According to r²SCAN, MnNb₃O₆ (space group P6₃22) has a unit cell volume (20 atoms) of 243.2 Å³.
According to r²SCAN, CmTlPb₂Po₄ (space group I4/mmm) has a unit-cell volume (16 atoms) of 595.8 Å³ and a volume per atom of 37.24 Å³.
According to r²SCAN, Li₂CaSiO₄ (space group I-42m) has a conventional cell volume of 163.4 Å³ and a number of atoms in the cell of 16.
At the r²SCAN level, Bi₃ScO₆ (space group Ia-3) shows a unit cell volume (80 atoms) of 1260 Å³.
At the r2SCAN+rVV10 level, HfRuFeSi (space group Imm2) shows a cell volume V (8 atoms) of 108.2 Å³.
At the PET-OMat-S (machine-learned potential) level, MgGa2Te4 (space group Ama2) shows a volume of the conventional unit cell (Z = 4) of 941.9 Å³.
According to r²SCAN, BaBi2B4O10 (space group P21/c) has a unit cell volume of 791.5 Å³ and a number of atoms in the cell of 68.
At the HSE06 level, TiSi₂Se₆ (space group P-31m) shows a volume of the conventional unit cell of 182.8 Å³, a number of formula units Z of 1 and a volume per atom of 20.31 Å³.